Calculated properties

PuSrRbCl6 (P-31c, No. 163) by r²SCAN+rVV10 => energy offset ΔE to the next same-spin valence band 0.00 eV, separation of the valence-band edges of the two spin channels 2.62 eV
TiSrKF6 (Imma, No. 74) by r²SCAN+U => energy offset ΔE to the next same-spin valence band 0.00 eV
(NH4)2FeF5·H2O (Pbcn, No. 60) by r²SCAN+U+rVV10 => energy offset ΔE to the next same-spin valence band 0.00 eV
NiKRbBr4 (P21/m, No. 11) by r²SCAN+U+rVV10 => energy offset ΔE to the next same-spin valence band 0.00 eV
Ga2AlCrO6 (R3) by r²SCAN+U => energy offset ΔE to the next same-spin valence band 0.06 eV
Rh3Ca2O8 (C2/m, No. 12) by r²SCAN => energy offset ΔE to the next same-spin valence band 0.01 eV
EuC2O2N2 (R3c, No. 161) by r²SCAN => energy offset ΔE to the next same-spin valence band 0.00 eV
TaCrPb2O6 (Fm-3m, No. 225) by r²SCAN+U => energy offset ΔE to the next same-spin valence band 0.07 eV
Gd2SiO5 (P21/c) by r²SCAN => energy offset ΔE to the next same-spin valence band 0.00 eV
βII-lithium iron silicate by r²SCAN+U => energy offset ΔE to the next same-spin valence band 0.00 eV
NpAgNaSe3 (Cmcm, No. 63) by r²SCAN+rVV10 => energy offset ΔE to the next same-spin valence band 0.03 eV
FeRb4SbCl12 (P4/mmm, No. 123) by r²SCAN+U+rVV10 => energy offset ΔE to the next same-spin valence band 0.08 eV
CsNiP3O9 (R3) by r²SCAN+U => energy offset ΔE to the next same-spin valence band 0.00 eV
Sn2UNa3Te6 (C2/m, No. 12) by r²SCAN+rVV10 => energy offset ΔE to the next same-spin valence band 0.02 eV
CoFe2V3P6O24 (P1, No. 1) by r²SCAN+U => energy offset ΔE to the next same-spin valence band 0.18 eV, separation of the valence-band edges of the two spin channels 0.01 eV
LaNpO2I2 (P4mm) by r²SCAN+rVV10 => energy offset ΔE to the next same-spin valence band 0.01 eV
CoNiMg6O8 (P4/mmm, No. 123) by r²SCAN+U => energy offset ΔE to the next same-spin valence band 0.07 eV
Np2Sr2O7 (P21/m, No. 11) by r²SCAN => energy offset ΔE to the next same-spin valence band 0.11 eV
Fe2MnF8 (I-42m, No. 121) by r²SCAN+U => energy offset ΔE to the next same-spin valence band 0.35 eV
RbGdSe2 (R-3m) by r²SCAN+rVV10 => energy offset ΔE to the next same-spin valence band 0.00 eV
RuCoBiSrO6 (Pc, No. 7) by r²SCAN+U => energy offset ΔE to the next same-spin valence band 0.11 eV
Fe3OF5 (P1, No. 1) by r²SCAN+U => energy offset ΔE to the next same-spin valence band 0.12 eV, separation of the valence-band edges of the two spin channels 0.04 eV
lanthanum orthoferrite (LaFeO3) (Imma, No. 74) by r²SCAN+U => energy offset ΔE to the next same-spin valence band 0.04 eV
EuSrH2I2 (P4mm, No. 99) by r²SCAN+rVV10 => energy offset ΔE to the next same-spin valence band 0.00 eV, separation of the valence-band edges of the two spin channels 2.33 eV